Simulation summary

Formula & Space group & Case & measured & Theory & Surface ionization potential (IP) [eV] \\
\hline
Au$_2$O$_3$ (gold(III) oxide) & Fdd2 & (100) slab & - & r²SCAN & 6.50 \\
Sr2MnGe2O7 & P-421m & (110) surface, ending in half a plane of Mn over 2 O, from the bulk band edges & - & r2SCAN+U & 4.79 \\
FeAsTe(010) surface & P2$_1$2$_1$2 & spin polarization neglected & - & r²SCAN & 4.91 \\
SrCaSe$_2$(10$\bar{1}$4) surface & R$\bar{3}$m & SrCaSe$_2$ termination above SrCaSe$_2$, from the bulk band edges & - & r2SCAN+rVV10 & 4.84 \\
B2 strontium oxide(221) surface & - & - & - & r²SCAN & 2.70 \\
Pb2MgWO6 & Fm-3m & (100) surface, ending in half a plane of Pb2O2 over MgWO4, from the bulk band edges & - & HSE06 & 6.24 \\
BaCu$_2$GeS$_4$(10$\bar{1}$0) surface & P3$_1$21 & S termination above Ge, from the bulk band edges & - & HSE06 & 5.36 \\
zincblende cadmium sulfide(110) surface & F$\bar{4}$3m & CdS termination above CdS, from the bulk band edges & CdS (phase not stated): surface ionisation energy 6.7 eV (single crystal, (110) face, 1x1 surface) & r²SCAN & 6.26 \\